First-principles data

Within DFT (r2SCAN), Sc3CoAu2 (P4/mmm) is found to have an energy above the ground-state hull of 10 meV atom⁻¹, a cohesive energy Ec of 4.62 eV/atom, a total density of states (TDOS) at EF of 0.56 per eV per atom, a Sommerfeld constant without mass enhancement of 7.98 mJ/(mol K²), a D_calc of 8.95 g/cm3 and a formation energy with SOC of -0.703 eV/atom.

Within PBEsol+DMFT, Sr2Ni2As2N (C2/m) (uniaxial strain ε = -1% along [001]) is found to have a γ of 10.948 mJ/(mol K²).

alpha-BeCl2 (Ibam) was studied in r²SCAN+rVV10, harmonic, at constant volume, where its molar heat capacity at constant volume at 298 K (harmonic, r²SCAN) equals 60.9 J/(mol K). As measured, BeCl2 (phase not stated) has a heat capacity of 62.4 J/(mol K) (298 K).

The (010) surface of W3MoN4 (Pmn21) (11.4 Å film) was studied in PBEsol+DMFT, where its γ equals 8.328 mJ/(mol K²).

Mg3MnAu4 (P4/mmm) was studied in DFT (r2SCAN), where its energy above the ground-state hull equals 11 meV atom⁻¹, its cohesive energy Ec equals 3.29 eV/atom, its total density of states (TDOS) at EF equals 0.31 per eV per atom, its Sommerfeld constant without mass enhancement equals 5.92 mJ/(mol K²), its D_calc equals 11.02 g/cm3 and its formation energy with SOC equals -0.542 eV/atom.

PbTiS2Se2 (P3m1) was studied in PBEsol+DMFT, where its γ equals 2.418 mJ/(mol K²).

La12ScSn3 (P4/mmm) was studied in DFT (r2SCAN), where its energy above the ground-state hull equals 34 meV atom⁻¹, its cohesive energy Ec equals 4.20 eV/atom, its total density of states (TDOS) at EF equals 1.21 per eV per atom, its Sommerfeld constant without mass enhancement equals 45.6 mJ/(mol K²), its D_calc equals 6.57 g/cm3 and its formation energy with SOC equals -0.390 eV/atom.

Within DFT (r2SCAN), Pr2Co15Al2 (R-3m) is found to have an energy above the ground-state hull of 61 meV atom⁻¹, a total density of states (TDOS) at EF of 0.67 per eV per atom, a Sommerfeld constant without mass enhancement of 30.0 mJ/(mol K²), a D_calc of 8.02 g/cm3 and a net moment of the non-4f electrons of 23.59 μB per formula unit.

La4Sb3Te (P2/c) was studied in r²SCAN+rVV10, where its energy above the ground-state hull equals 0.0 meV atom⁻¹, its cohesive energy Ec equals 5.12 eV/atom, its total density of states (TDOS) at EF equals 0.30 per eV per atom, its Sommerfeld constant without mass enhancement equals 5.68 mJ/(mol K²), its D_calc equals 6.30 g/cm3 and its formation energy with SOC equals -1.643 eV/atom.

Within DFT (r2SCAN), Co2Pd9Cu (P4/mmm) is found to have an energy above the ground-state hull of 26 meV atom⁻¹, a cohesive energy Ec of 4.20 eV/atom, a total density of states (TDOS) at EF of 0.94 per eV per atom, a Sommerfeld constant without mass enhancement of 26.6 mJ/(mol K²) and a D_calc of 11.09 g/cm3.

Ba2BiMnTe5 (Cmc21) was studied in r²SCAN+rVV10, where its energy above the ground-state hull equals 51 meV atom⁻¹, its cohesive energy Ec equals 3.66 eV/atom, its total density of states (TDOS) at EF equals 0.35 per eV per atom, its Sommerfeld constant without mass enhancement equals 7.38 mJ/(mol K²), its D_calc equals 6.10 g/cm3 and its formation energy with SOC equals -1.086 eV/atom.

Within DFT (r2SCAN), Ta6VW5 (Immm) is found to have an energy above the ground-state hull of 21 meV atom⁻¹, a cohesive energy Ec of 7.78 eV/atom, a total density of states (TDOS) at EF of 0.66 per eV per atom, a Sommerfeld constant without mass enhancement of 18.6 mJ/(mol K²), a D_calc of 17.01 g/cm3 and a formation energy with SOC of -0.090 eV/atom.

amorphous Ge44In11Se27Te18 was studied in r²SCAN+rVV10 (remark: a learned potential made the glass), where its S_vib(300 K) equals 5.09 k_B per atom and its phonon zero-point energy equals 24.1 meV atom⁻¹.

Within PBEsol+DMFT, CaFeSi2 (Cmcm) (external pressure of 7.5 GPa) is found to have a γ of 10.816 mJ/(mol K²).

Si53C (F-43m) was studied in r²SCAN, harmonic, where its zero-point vibrational energy (ZPVE) from the r2SCAN meta-GGA equals 63.6 meV atom⁻¹ and its lattice vibrational entropy (r2SCAN, T = 298 K) equals 1004 J/(mol K).

LaGa (P212121) was studied in DFT (r2SCAN), where its energy above the ground-state hull equals 43 meV atom⁻¹, its cohesive energy Ec equals 4.03 eV/atom, its total density of states (TDOS) at EF equals 0.62 per eV per atom, its Sommerfeld constant without mass enhancement equals 2.90 mJ/(mol K²) and its D_calc equals 6.49 g/cm3.

Within PET-OMAD-S (machine-learned potential), ZrAu (P4/nmm) is found to have a softest optical mode frequency at q = 0 (negative if unstable) of 93.20 1/cm, a directionally averaged linear coefficient of thermal expansion (CTE) at 300 K of 9.513 ppm/°C, a Grüneisen parameter at 300 K of 1.811, a heat capacity Cp at 300 K of 48.88 J/(mol K) and a 298.15 K entropy of 79.42 J/(mol K).

Rh2IrGe4 (C2/m) was studied in DFT (r2SCAN), where its energy above the ground-state hull equals 53 meV atom⁻¹, its cohesive energy Ec equals 5.17 eV/atom, its total density of states (TDOS) at EF equals 0.34 per eV per atom, its Sommerfeld constant without mass enhancement equals 5.67 mJ/(mol K²), its D_calc equals 9.43 g/cm3 and its formation energy with SOC equals -0.374 eV/atom.

PdSn alloyed with Zn at 1 of 12 Sn positions was studied in DFT (r2SCAN), where its volumetric change from elements to compound equals -7.71 %, its enthalpy of formation equals -0.5597 eV/atom and its energy relative to competing phases equals 0.0176 eV/atom.

Within DFT (r2SCAN), BaSrPt8B2 (P6/mmm) is found to have an energy above the ground-state hull of 59 meV atom⁻¹, a cohesive energy Ec of 5.78 eV/atom, a total density of states (TDOS) at EF of 0.43 per eV per atom, a Sommerfeld constant without mass enhancement of 12.1 mJ/(mol K²), a D_calc of 14.64 g/cm3 and a formation energy with SOC of -0.609 eV/atom.

lithium copper fluorosulfate (LiCu(SO4)F) (C2/c) was studied in DFT (r2SCAN), where its constant-volume heat capacity at 50 K equals 25.6 J/(mol K), its constant-volume heat capacity at 100 K equals 64.0 J/(mol K), its constant-volume heat capacity at 200 K equals 112.8 J/(mol K), its constant-volume heat capacity at 298 K equals 139.2 J/(mol K), its constant-volume heat capacity at 600 K equals 176.0 J/(mol K) and its constant-volume heat capacity at 1000 K equals 189.6 J/(mol K).

Ta2Ru2RhCo3 (C2/m) was studied in PBEsol+DMFT, where its γ equals 28.328 mJ/(mol K²).

Within PBEsol+DMFT, the (001) surface plane of TaNb2O6 (P42/mnm) (d_slab = 13.1 Å) is found to have a γ of 15.687 mJ/(mol K²).

Within r²SCAN, harmonic, Rb2Pb4O7 (P-1) (element: Rb) is found to have an upper edge divided by lower edge of the lowest-frequency gap in the r2SCAN phonon spectrum (set to 1 without a gap) of 1.06, a zero-point vibrational energy (ZPVE) from the r2SCAN meta-GGA of 44.3 meV atom⁻¹, a lattice vibrational entropy (r2SCAN, T = 298 K) of 403 J/(mol K), a Rb phonon band center from r2SCAN of 88 1/cm, a ⟨F⟩_Rb (r²SCAN) of 44 N/m and a square root of the one-axis MSD of rubidium atoms at 0 K calculated with the r²SCAN functional of 0.0511 Å.

Within DFT (r2SCAN), Y2Co2Cu (C2/c) is found to have an energy above the ground-state hull of 113 meV atom⁻¹, a cohesive energy Ec of 4.38 eV/atom, a total density of states (TDOS) at EF of 0.52 per eV per atom, a Sommerfeld constant without mass enhancement of 6.10 mJ/(mol K²) and a D_calc of 6.62 g/cm3.

ZrMnFe (Amm2) was studied in DFT (r2SCAN), where its energy above the ground-state hull equals 43 meV atom⁻¹, its cohesive energy Ec equals 4.67 eV/atom, its total density of states (TDOS) at EF equals 0.60 per eV per atom, its Sommerfeld constant without mass enhancement equals 4.23 mJ/(mol K²) and its D_calc equals 7.15 g/cm3.

Sc2AgAl8 (P4/mmm) was studied in DFT (r2SCAN), where its energy above the ground-state hull equals 61 meV atom⁻¹, its cohesive energy Ec equals 3.90 eV/atom, its total density of states (TDOS) at EF equals 0.36 per eV per atom, its Sommerfeld constant without mass enhancement equals 9.5 mJ/(mol K²) and its D_calc equals 3.56 g/cm3.

Within PBEsol+DMFT, TaPt2Ni (I4/mmm) is found to have a γ of 4.648 mJ/(mol K²).

Li2FeScO4 (I-4m2) was studied in r²SCAN+U, quasi-harmonic to first order, at constant pressure, with the electrons' part, if any, where its r2SCAN+U isobaric heat capacity at 300 K equals 158.4 J/(mol K).

Cu2NiGeTe4 (I-42m) was studied in r²SCAN+rVV10, where its energy above the ground-state hull equals 75 meV atom⁻¹, its cohesive energy Ec equals 3.49 eV/atom, its total density of states (TDOS) at EF equals 0.57 per eV per atom, its Sommerfeld constant without mass enhancement equals 10.64 mJ/(mol K²), its D_calc equals 6.29 g/cm3 and its formation energy with SOC equals -0.082 eV/atom.

Zr3CrAl2C2 (P3m1) was studied in PBEsol+DMFT, where its γ equals 19.344 mJ/(mol K²).

spinel MgGa2O4 (Fd-3m) was studied in DFT (r2SCAN), where its vibrational entropy at 50 K equals 3.5 J/(mol K), its vibrational entropy at 100 K equals 18.9 J/(mol K), its vibrational entropy at 200 K equals 64.4 J/(mol K), its vibrational entropy at 298 K equals 109.9 J/(mol K), its vibrational entropy at 600 K equals 212.8 J/(mol K) and its vibrational entropy at 1000 K equals 297.5 J/(mol K).